DFT results

Na(110) on a Re(10-10) substrate was studied in r²SCAN+rVV10, where its work of separation equals 1.60 J/m², its shortest distance across equals 3.05 Å and its contact potential equals -1.92 eV.

Within r²SCAN+rVV10, Ni3N(0001) on a cubic CdS(111)A substrate (remark: this method failed a lab check: work of separation) is found to have a work of separation of 2.03 J/m².